Simulation summary

Q: What does DFT-r2SCAN give for InGaTeO$_{6}$ (P$\bar{3}$1c)?
A: The highest polar longitudinal optical phonon frequency is 754 cm⁻¹.

Q: What does r2SCAN and r2SCAN+rVV10 give for SiP (R$\bar{3}$m)?
A: The highest polar longitudinal optical phonon frequency is 508 cm⁻¹.

Task: estimate the r2SCAN and r2SCAN+rVV10 result for InSiTe$_{3}$ (P$\bar{3}$1m).
Answer: highest polar longitudinal optical phonon frequency 364 cm⁻¹

Task: estimate the DFT-r2SCAN result for Tb$_{2}$O$_{2}$S (P$\bar{3}$m1).
Answer: highest polar longitudinal optical phonon frequency 557 cm⁻¹

Task: estimate the DFT-r2SCAN result for ZrTi$_{2}$O$_{6}$ (P1).
Answer: highest polar longitudinal optical phonon frequency 830 cm⁻¹

Q: What does DFT-r2SCAN give for LuBi2O4Br (P4/mmm)?
A: The highest polar longitudinal optical phonon frequency is 548 cm⁻¹.

Task: estimate the DFT-r2SCAN result for PbBAsO5 (P31).
Answer: highest polar longitudinal optical phonon frequency 1128 cm⁻¹

Task: estimate the DFT-r2SCAN result for Ba$_{2}$Y$_{2}$O$_{5}$ (C2/m).
Answer: highest polar longitudinal optical phonon frequency 562 cm⁻¹

Q: What does DFT-r2SCAN give for Li$_{4}$GeS$_{4}$ (Pnma)?
A: The highest polar longitudinal optical phonon frequency is 487 cm⁻¹.

Task: estimate the r2SCAN+U and HSE06 result for SrFeP2O7 (P21/c).
Answer: highest polar longitudinal optical phonon frequency 1205 cm⁻¹

Task: estimate the DFT-r2SCAN result for Sc$_{3}$InS$_{6}$ (R3).
Answer: highest polar longitudinal optical phonon frequency 392 cm⁻¹

Task: estimate the r2SCAN+U and HSE06 result for ZnMn$_{2}$GeO$_{6}$ (R3).
Answer: highest polar longitudinal optical phonon frequency 676 cm⁻¹

Q: What does DFT-r2SCAN give for CaBi$_{2}$PdO$_{6}$ (R3)?
A: The highest polar longitudinal optical phonon frequency is 650 cm⁻¹.

Task: estimate the DFT-r2SCAN result for Ag$_{2}$CrO$_{4}$ (Pnma).
Answer: highest polar longitudinal optical phonon frequency 911 cm⁻¹

Task: estimate the DFT-r2SCAN result for marcasite-type RuP$_{2}$ (Pnnm).
Answer: highest polar longitudinal optical phonon frequency 426 cm⁻¹

Experimentally, BAs (F-43m) has a zone-centre LO phonon of 714 cm⁻¹ (zinc blende, Raman scattering).
Task: estimate the DFT-r2SCAN result for cubic BAs (F$\bar{4}$3m).
Answer: highest polar longitudinal optical phonon frequency 700 cm⁻¹